DFT results

## Cu₈Co in I4/mmm, #139
r2SCAN meta-GGA results
remark: without LO-TO splitting
ω_max(Γ): 241 cm-1

## Pd₃CuAg₄O₈ in C2/m, #12
HSE06 hybrid DFT results
calculated band-gap energy: 0.00 eV

## Re₃Nb in P4₂/mmc, #131
vdW-DF3-opt2 results
formation energy per atom: -0.01 eV per atom

## Sn₂FeBa₃O₉ in P3̄m1, #164, at 5 gigapascals
PBEsol+SOC results
remark: doubtful: the smearing may have much effect on the result
net magnetic moment μ: 0.27 μB per atom

## bixbyite indium oxide in Ia3̄, #206, interstitial silicon atom (Siᵢ)
the study of a defect (r²SCAN, against HSE06's band edges) results
mid-gap defect formation energy in the most favourable chemical-potential limit: -1.14 eV
interstitial formation energy at mid-gap (elemental reference): -4.19 eV

## PdRu₄Si₅ in P4/mmm, #123, (110) face, 8.2-Å-thick slab
PET-OMat-S (machine-learned potential) results
surface energy σ: 1.16 J/m^2

## ScHgI₃ in C2/m, #12
r²SCAN+rVV10 results
energy above the ground-state hull: 95 meV/atom
cohesion energy: 2.92 eV per atom
ρ: 5.07 g cm⁻³
DFT+SOC formation energy: -1.023 eV per atom

## ZnAg₂BaF₈ in P1̄, #2, 300 K
r2SCAN meta-GGA results
frequency at 50% cumulative lattice thermal conductivity for 100 nm grains: 48 cm-1
frequency at 90% cumulative lattice thermal conductivity for 100 nm grains: 195 cm-1

## Ag₂Tl₂TeS₄ in C2/m, #12
r2SCAN meta-GGA results
electron occupation of the 6s subshell per thallium atom: 1.9
mean energy of the filled thallium 6s states measured from the valence band edge: -4.60 eV
electron occupation of the 6p subshell per thallium atom: 1.0
electron occupation of the 4d subshell per silver atom: 9.8
mean energy of the filled silver 4d states measured from the valence band edge: -3.54 eV
electron occupation of the 5s subshell per tellurium atom: 2.0

## Ag(111) on TiO2(101) (anatase structure)
r²SCAN+rVV10 results
equilibrium interfacial distance d0: 2.26 Å

## KLi2BN2 in I4/mmm
r²SCAN shifted to the HSE06 gap results
n⊥c (λ = 589 nm): 1.79
index of refraction along c at a wavelength of 589 nm: 2.07

## TlAuPd₂ in P4/mmm, #123
SCAN results
remark: doubtful: it includes the strain energy of another functional's geometry
total-energy difference E − E(ordered Fm3̄m): 33.48 meV/atom

## InAuRh₂ in P4/mmm, #123
r2SCAN meta-GGA results
worst-axis resistivity scaling figure of merit ρ0 × λ: 12.9 ×10⁻¹⁶ Ω m²
transport spin polarization Pt: -3 %

## Mn12O7F17 in P1
r²SCAN+U results
atomic volume: 11.6 A^3/atom

## RbNaPu2Cl8 in P2/m
r²SCAN+rVV10 results
energy above the ground-state hull: 92 meV/atom
cohesion energy: 4.00 eV per atom
ρ: 3.97 g cm⁻³
DFT+SOC formation energy: -2.327 eV per atom

## Ti₆C₃N₂ in C2/m, #12, (101̄) face, Ti termination above Ti₄C₃N₂
r2SCAN meta-GGA results
surface energy σ: 1.94 J/m^2

## Cs2PaOBr5 in I4mm
r²SCAN+rVV10 results
mean Bader charge on cesium atoms: 0.87 e
mean Bader charge on protactinium atoms: 2.59 e
mean Bader charge on oxygen atoms: -1.05 e
mean Bader charge on bromine atoms: -0.66 e

## Au₂Ti₄SiC₂ in P6₃/mmc, #194
DFT (PBEsol) results
G: 90 GPa
Young's modulus (Y): 231 GPa

## AgCaSeF in P4/nmm, #129, holes in the valence band
HSE06+SOC results
thermopower S with 1e+18 carriers/cm³ at 600 K: 686 μV/K
thermopower S with 1e+19 carriers/cm³ at 600 K: 488 μV/K
thermopower S with 1e+20 carriers/cm³ at 600 K: 297 μV/K
thermopower S with 1e+21 carriers/cm³ at 600 K: 133 μV/K

## Hf₂YF₁₁ in Ibam, #72
r2SCAN meta-GGA results
band gap pressure coefficient: 29.8 meV/GPa
calculated volumetric deformation potential of the energy gap: -2.88 eV
bulk modulus (K): 96.9 GPa

## ZrPbO4 in I-4m2
DFT (PBEsol) results
lowest optical phonon frequency at Γ (imaginary shown as negative): 110.5 cm-1
average electronic part of the relative permittivity: 5.422
zero-frequency electronic refractive index (directional average): 2.329

## Au4CoGa in Cmmm
HSE12 results
electronic density of states near the Fermi level (within about 0.2 eV): 0.243 states/eV per atom
DOS spin polarization near EF: 2.37 %
maximum site-projected spin moment: 2.036 μB

## RuEuSr₂O₆ in P2₁/c, #14
r2SCAN meta-GGA results
remark: without LO-TO splitting
ω_max(Γ): 712 cm-1

## Au₄Ag₉La₁₁ in Cmmm, #65
r2SCAN meta-GGA results
lanthanum 5d density of states at the Fermi energy per eV per lanthanum atom: 1.13
lanthanum 4f density of states at the Fermi energy per eV per lanthanum atom: 0.13
silver 4d density of states at the Fermi energy per eV per silver atom: 0.060
gold 5d density of states at the Fermi energy per eV per gold atom: 0.054

## HfPdO₄ in Pca2₁, #29
r2SCAN meta-GGA results
calculated smallest direct gap: 0.70 eV

## ordered Rb₀.₅Na₀.₅YF₄ in Pmmm, #47
r2SCAN meta-GGA results
effective mass of holes in the a direction: 2.5 m0
hole effective mass along the c axis: 2.5 m0

## Bi₂Se in P3̄m1, #164
rev-vdW-DF2 results
interlayer sliding barrier: 6.12 meV/Å^2
sliding energy barrier (higher value if there are two interlayer gaps): 6.12 meV/Å^2

## NbFePt3 in C2/c
r²SCAN+SOC results
Nb orbital magnetic moment (spin quantization axis along b): 0.004 μB

## PdRb₂F₄ in P4/mmm, #123
r2SCAN meta-GGA results
r2SCAN gap without SOC: 2.07 eV

## zincblende cadmium selenide, selenium-on-cadmium antisite (Se_{Cd})
r²SCAN+rVV10 with HSE06 band edges results
(-1/-2) level relative to the valence band maximum: 1.51 eV
(-1/-2) level's depth below the conduction band minimum: 0.02 eV

## Ga4CO4 in Cmc21
r2SCAN meta-GGA results
static k value: 7.3

## Mg3Rh2Pt in Cmmm
r2SCAN meta-GGA results
calculated band-gap energy: 0.00 eV